| crystal | space group | theory | result |
|---|---|---|---|
| cubic Cs2HgSe | #225 | DFT-r2SCAN | unit cell volume 644.4 Å³; number of atoms in the cell 16 |
| tetragonal RbAgZnO2 | #107 | DFT-PBEsol | unit cell volume 181.9 Å³; number of atoms in the cell 10; volume per atom 18.19 Å³ |